Within r²SCAN+U, Mn2FeTi3(PO4)6 (R3) is found to have a conduction-band density-of-states effective mass of 15 mₑ, an effective density of states in the conduction band at 300 K of 1.4e+21 per cm³, a gap to the next-higher conduction band in the same spin channel of 0.09 eV, a separation between the spin-up and spin-down conduction band minima of 0.01 eV, a hole density-of-states effective mass of 18 mₑ and an effective density of states for holes at T = 300 K of 1.8e+21 per cm³. Within DFT (r2SCAN), rhombohedral AlCs₂O₁₂Pu₃ (R3̄m, #166) is found to have a conduction-band density-of-states effective mass of 2.6 mₑ, an effective density of states in the conduction band at 300 K of 1e+20 per cm³, a gap to the next-higher conduction band in the same spin channel of 0.05 eV, a separation between the spin-up and spin-down conduction band minima of 0.32 eV, a hole mass of 39 mₑ and a hole density-of-states effective mass of 17 mₑ. triclinic C₁₆H₁₄Cu₂I₂S₂ (P1̄, #2) was studied in r²SCAN+rVV10, where its conduction-band density-of-states effective mass equals 9.3 mₑ, its effective density of states in the conduction band at 300 K equals 7.1e+20 per cm³, its energy separation to the next conduction band equals 0.05 eV, its hole mass equals 26 mₑ, its hole density-of-states effective mass equals 12 mₑ and its effective density of states for holes at T = 300 K equals 1e+21 per cm³. hexagonal Rb₃S₂Te (P6̄2m, #189) was studied in r²SCAN+rVV10, where its conduction-band density-of-states effective mass equals 2.5 mₑ, its effective density of states in the conduction band at 300 K equals 9.8e+19 per cm³, its energy separation to the next conduction band equals 0.67 eV, its hole mass equals 1.7 mₑ, its hole density-of-states effective mass equals 4.7 mₑ and its effective density of states for holes at T = 300 K equals 2.6e+20 per cm³. RbPu2Br7 (Cmmm) was studied in r²SCAN+rVV10, where its conduction-band density-of-states effective mass equals 6.8 mₑ, its effective density of states in the conduction band at 300 K equals 4.5e+20 per cm³, its gap to the next-higher conduction band in the same spin channel equals 0.02 eV, its hole density-of-states effective mass equals 21 mₑ, its effective density of states for holes at T = 300 K equals 2.4e+21 per cm³ and its energy separation to the next valence band of the same spin equals 0.01 eV. Within DFT (r2SCAN), orthorhombic Tb₂Se₃ (terbium(III) selenide) (Pnma, #62) is found to have a conduction-band density-of-states effective mass of 0.43 mₑ, an effective density of states in the conduction band at 300 K of 7.1e+18 per cm³, an energy separation to the next conduction band of 0.78 eV, a hole mass of 0.64 mₑ, a hole density-of-states effective mass of 0.73 mₑ and an effective density of states for holes at T = 300 K of 1.6e+19 per cm³. BaCe(AsO4)2 (P-3) was studied in DFT (r2SCAN), where its conduction-band density-of-states effective mass equals 49 mₑ, its effective density of states in the conduction band at 300 K equals 8.7e+21 per cm³, its energy separation to the next conduction band equals 0.16 eV, its hole mass equals 4.7 mₑ, its hole density-of-states effective mass equals 8.8 mₑ and its effective density of states for holes at T = 300 K equals 6.6e+20 per cm³. rhombohedral In₃Se₈Y₃Zr (R3̄m, #166) was studied in r²SCAN+rVV10, where its conduction-band density-of-states effective mass equals 1.3 mₑ, its effective density of states in the conduction band at 300 K equals 3.6e+19 per cm³, its energy separation to the next conduction band equals 0.19 eV, its hole mass equals 0.24 mₑ, its hole density-of-states effective mass equals 0.27 mₑ and its effective density of states for holes at T = 300 K equals 3.5e+18 per cm³. Within DFT (r2SCAN), KNaAgF6 (C2) is found to have a conduction-band density-of-states effective mass of 14 mₑ, an effective density of states in the conduction band at 300 K of 1.3e+21 per cm³, a separation between the spin-up and spin-down conduction band minima of 0.33 eV, a hole mass of 40 mₑ, a hole density-of-states effective mass of 21 mₑ and an effective density of states for holes at T = 300 K of 2.4e+21 per cm³. Within DFT (r2SCAN), orthorhombic BiCa₂O₆Ta (Cmc2₁, #36) is found to have a conduction-band density-of-states effective mass of 2.6 mₑ, an effective density of states in the conduction band at 300 K of 1.1e+20 per cm³, an energy separation to the next conduction band of 0.56 eV, a hole mass of 4.8 mₑ, a hole density-of-states effective mass of 6.6 mₑ and an effective density of states for holes at T = 300 K of 4.2e+20 per cm³. monoclinic PaRb₃Sr₂Te₆ (C2/m, #12) was studied in r²SCAN+rVV10, where its conduction-band density-of-states effective mass equals 23 mₑ, its effective density of states in the conduction band at 300 K equals 2.8e+21 per cm³, its energy separation to the next conduction band equals 0.13 eV, its hole mass equals 3.2 mₑ, its hole density-of-states effective mass equals 6.9 mₑ and its effective density of states for holes at T = 300 K equals 4.5e+20 per cm³. orthorhombic Br₂ClNaSr (Cmcm, #63) was studied in r²SCAN+rVV10, where its conduction-band density-of-states effective mass equals 0.40 mₑ, its effective density of states in the conduction band at 300 K equals 6.5e+18 per cm³, its energy separation to the next conduction band equals 0.19 eV, its hole mass equals 2.0 mₑ, its hole density-of-states effective mass equals 3.3 mₑ and its effective density of states for holes at T = 300 K equals 1.5e+20 per cm³. monoclinic BiNa₃Pm₂Te₆ (C2/m, #12) was studied in r²SCAN+rVV10, where its conduction-band density-of-states effective mass equals 1.4 mₑ, its effective density of states in the conduction band at 300 K equals 4.2e+19 per cm³, its energy separation to the next conduction band equals 0.12 eV, its hole mass equals 1.2 mₑ, its hole density-of-states effective mass equals 2.7 mₑ and its effective density of states for holes at T = 300 K equals 1.1e+20 per cm³. Li2AgSbS4 (I-4) was studied in DFT (r2SCAN), where its conduction-band density-of-states effective mass equals 0.53 mₑ, its effective density of states in the conduction band at 300 K equals 9.6e+18 per cm³, its energy separation to the next conduction band equals 1.42 eV, its hole mass equals 1.7 mₑ, its hole density-of-states effective mass equals 5.2 mₑ and its effective density of states for holes at T = 300 K equals 3e+20 per cm³. Within r²SCAN+rVV10, NH4Ga(NH3)F4 (C2/m) is found to have a conduction-band density-of-states effective mass of 0.51 mₑ, an effective density of states in the conduction band at 300 K of 9.1e+18 per cm³, an energy separation to the next conduction band of 2.75 eV, a hole mass of 4.0 mₑ, a hole density-of-states effective mass of 10 mₑ and an effective density of states for holes at T = 300 K of 8.5e+20 per cm³. rhombohedral LaCr₃(BO₃)₄ (lanthanum chromium borate) (R32, #155) was studied in r²SCAN+U, where its conduction-band density-of-states effective mass equals 2.1 mₑ, its effective density of states in the conduction band at 300 K equals 7.8e+19 per cm³, its gap to the next-higher conduction band in the same spin channel equals 0.09 eV, its separation between the spin-up and spin-down conduction band minima equals 0.84 eV, its hole mass equals 3.7 mₑ and its hole density-of-states effective mass equals 3.8 mₑ. Within DFT (r2SCAN), BaCuSeF (P4/nmm) is found to have a conduction-band density-of-states effective mass of 0.52 mₑ, an effective density of states in the conduction band at 300 K of 9.4e+18 per cm³, an energy separation to the next conduction band of 0.27 eV, a hole mass of 1.0 mₑ, a hole density-of-states effective mass of 3.6 mₑ and an effective density of states for holes at T = 300 K of 1.7e+20 per cm³. Within r²SCAN+U, orthorhombic BaFeLaO₄ (Pnma, #62) is found to have a conduction-band density-of-states effective mass of 12 mₑ, an effective density of states in the conduction band at 300 K of 1e+21 per cm³, a gap to the next-higher conduction band in the same spin channel of 0.00 eV, a hole mass of 3.4 mₑ, a hole density-of-states effective mass of 4.2 mₑ and an effective density of states for holes at T = 300 K of 2.2e+20 per cm³. tetragonal GeHgK₂Se₄ (I4̄2m, #121) was studied in r²SCAN+rVV10, where its conduction-band density-of-states effective mass equals 0.43 mₑ, its effective density of states in the conduction band at 300 K equals 7.2e+18 per cm³, its energy separation to the next conduction band equals 1.93 eV, its hole mass equals 1.4 mₑ, its hole density-of-states effective mass equals 7.0 mₑ and its effective density of states for holes at T = 300 K equals 4.6e+20 per cm³. Within r²SCAN+U, monoclinic CrO₁₂SbSe₄ (P2₁/c, #14) is found to have a conduction-band density-of-states effective mass of 1.2 mₑ, an effective density of states in the conduction band at 300 K of 3.3e+19 per cm³, a gap to the next-higher conduction band in the same spin channel of 0.44 eV, a hole density-of-states effective mass of 18 mₑ, an effective density of states for holes at T = 300 K of 1.8e+21 per cm³ and an energy separation to the next valence band of the same spin of 0.15 eV. Within DFT (r2SCAN), rhombohedral S₁₂Si₃Y₄ (R3c, #161) is found to have a conduction-band density-of-states effective mass of 1.9 mₑ, an effective density of states in the conduction band at 300 K of 6.7e+19 per cm³, an energy separation to the next conduction band of 0.39 eV, a hole mass of 2.4 mₑ, a hole density-of-states effective mass of 3.8 mₑ and an effective density of states for holes at T = 300 K of 1.9e+20 per cm³. orthorhombic S₄Sr₂U (Pbam, #55) was studied in r²SCAN+rVV10, where its conduction-band density-of-states effective mass equals 3.8 mₑ, its effective density of states in the conduction band at 300 K equals 1.8e+20 per cm³, its gap to the next-higher conduction band in the same spin channel equals 0.00 eV, its separation between the spin-up and spin-down conduction band minima equals 0.91 eV, its hole mass equals 3.3 mₑ and its hole density-of-states effective mass equals 4.8 mₑ. Within r²SCAN+rVV10, hexagonal CsSSeY (P6₃mc, #186) is found to have a conduction-band density-of-states effective mass of 1.2 mₑ, an effective density of states in the conduction band at 300 K of 3.3e+19 per cm³, an energy separation to the next conduction band of 0.29 eV, a hole mass of 1.1 mₑ, a hole density-of-states effective mass of 3.4 mₑ and an effective density of states for holes at T = 300 K of 1.6e+20 per cm³. monoclinic Br₈K₂PuSn (P2/m, #10) was studied in r²SCAN+rVV10, where its conduction-band density-of-states effective mass equals 7.5 mₑ, its effective density of states in the conduction band at 300 K equals 5.1e+20 per cm³, its gap to the next-higher conduction band in the same spin channel equals 0.06 eV, its hole mass equals 3.7 mₑ, its hole density-of-states effective mass equals 5.3 mₑ and its effective density of states for holes at T = 300 K equals 3.1e+20 per cm³.